Calculated properties

According to G0W0 from r2SCAN (with r2SCAN's spin-orbit coupling added), Ge2SeS (No. 11) has a minimum vertical band gap from one-shot GW with spin-orbit coupling of 1.71 eV and a lowest direct bandgap relative to the fundamental bandgap (one-shot GW with spin-orbit interaction) of 0.00 eV.